Crystal, Space group, System, Theory, Result
monazite-type PuPO4, -, -, r2SCAN+U, mean Bader basin volume (Pu) 17.3 Å³; mean Bader basin volume (P) 2.7 Å³; mean Bader basin volume (O) 13.5 Å³
monoclinic Ge(SO4)2·2H2O, P2_1/c, -, r2SCAN+rVV10, field gradient Vzz (Ge) 2.68 ×10²¹ V/m²; field gradient's asymmetry (Ge) 0.81; quadrupole coupling size (Ge) 12.7 MHz; highest NQR line (Ge) 2.00 MHz; field gradient Vzz (S) -4.96 ×10²¹ V/m²; field gradient's asymmetry (S) 0.53
hexagonal Hf3Ta3FeGa2, P-62m, -, r2SCAN + SOC, "orbital moments (spins along a, Fe) 0.021 μB"
tetragonal Ni3Pd, I4/mmm, -, MACE-MPA-0 (machine-learned potential), bulk modulus 193 GPa
cubic Li2ZnCl4, Fd-3m, -, DFT (r2SCAN), "electrons per atom (filled shells, Zn 3d) 10; band centre from the valence band top (filled shells, Zn 3d) -4.91 eV; electrons per atom (filled shells, Cl 3p) 5.7; band centre from the valence band top (filled shells, Cl 3p) -1.37 eV"
tetragonal Gd2Au5Al10Si2, I4/mmm, "(101) surface, terminated by Al over Au and Si", DFT (r2SCAN), surface energy 1.2 J/m2
cubic CsPbBr3(110) on top of orthorhombic AlInN2(100) [wurtzite (11-20)], -, -, r2SCAN+rVV10 with HSE06 band edges, valence offset (film less substrate) 1.40 eV
Ba3SeO6, R-3, -, DFT (r2SCAN), elastic constant (C11) 138 GPa; elastic constant (C12) 88.7 GPa; elastic constant (C13) 89.1 GPa; elastic constant (C33) 146 GPa; elastic constant (C44) 43.6 GPa; elastic constant (C14) -21.9 GPa
rhombohedral YbPdF6, R-3, -, DFT (r2SCAN), field gradient Vzz (F) 17.2 ×10²¹ V/m²; field gradient's asymmetry (F) 0.13
CaTa4O11, P6322, (21-30) surface, DFT (r2SCAN), surface energy 1.3 J/m2
CsCl-type TbTl, -, -, DFT (r2SCAN), states at Fermi level with spin-orbit coupling 0.67 per eV per atom
tetragonal ScRh4B4, P4_2/nmc, -, DFT (r2SCAN), formation energy -0.6 eV/atom
tetragonal ZrNi2Si2, I4/mmm, "tin atom occupying a silicon lattice site, 1 in 10", hybrid DFT (HSE06), density of states within about 0.4 eV of the Fermi level 0.375 states/eV per atom
tetragonal BaMg2AgSi, I4mm, -, PBEsol+SOC, density of states within about 0.2 eV of the Fermi level 0.439 states/eV per atom
rhombohedral MgZrAs2, R-3m, -, DFT (r2SCAN), wavelength (dip in reflectance) 500 nm; reflectance (dip in reflectance) 29 %
triclinic RaFe2O3(OH)2·9H2O, P-1, -, r2SCAN+U+rVV10, largest atomic moment 3.70 μB; magnetisation 0.00 T; lead of parallel spins over the best other order -232 meV per magnetic atom
tetragonal SrZrIr2Al, I-4m2, -, DFT (r2SCAN), volume 21 Å³/atom
K2Au2ThTe4, C2/m, -, r2SCAN+rVV10, quadrupole coupling size (Th) 1018 MHz; highest NQR line (Th) 291 MHz
LiB2N2H11, P21/c, -, r2SCAN+rVV10, elastic constant (C46) -1.4 GPa
tetragonal Sc2RhPt3Si4, P-4m2, -, DFT (r2SCAN), interband ε2 (0.5 eV) 30; interband ε2 (0.75 eV) 17; interband ε2 (1 eV) 17; interband ε2 (1.25 eV) 23; interband ε2 (1.5 eV) 21; interband ε2 (2 eV) 15
monoclinic Li3UTe4, P2/c, -, r2SCAN+rVV10 shifted to the HSE06 gap, calculated onset above band gap 0.08 eV; onset of direct absorption at 10 per μm 1.29 eV; direct absorption at 589 nm 32 per μm; efficiency of an ideal solar cell 0.5 μm thick by direct absorption 25.7 %
orthorhombic ZrTa2Ru, Immm, -, DFT (r2SCAN), mean interband ε2 from 800 to 2500 nm 27
BaCa(CO3)2, P21/m, at 300 K, DFT (r2SCAN), isochoric heat capacity 2.02 MJ/(m³ K)
tetragonal Ca4Au2N, I4/mmm, -, DFT (r2SCAN), resistivity times mean free path along worst axis 44.1 ×10⁻¹⁶ Ω m²